{"compound": "C4H9NO2Se", "space_group": "P-1", "system": "on the lattice of C4H9NO2S", "method": "GW (G₀W₀@PBEsol)", "calculated band gap [eV]": 6.6}
{"compound": "CaScCuSe3", "space_group": "P2_1/m, monoclinic", "system": "(010) slab, 7.7 Å thin film", "method": "DFT (r2SCAN)", "calculated band gap [eV]": 1.7}
{"compound": "HfTa2O4", "space_group": "I4_1/amd, tetragonal", "method": "hybrid DFT (HSE06)", "calculated band gap [eV]": 0.0}
{"compound": "Mg4Pt2GeSi", "space_group": "P-6m2, hexagonal", "method": "hybrid DFT (HSE06)", "calculated band gap [eV]": 0.0}
{"compound": "GaAlBSb3", "space_group": "Imm2, orthorhombic", "method": "GW (G₀W₀@HSE06)", "calculated band gap [eV]": 0.7}
{"compound": "Mg5PdAl", "space_group": "P4/mmm, tetragonal", "method": "r2SCAN+SOC", "calculated band gap [eV]": 0.0}
{"compound": "Pb2TiNbO6", "space_group": "P4/mmm, tetragonal", "method": "SCAN+rVV10", "calculated band gap [eV]": 0.0}
{"compound": "Mg4ZnSe5", "space_group": "R3m, rhombohedral", "method": "evGW0", "calculated band gap [eV]": 3.8}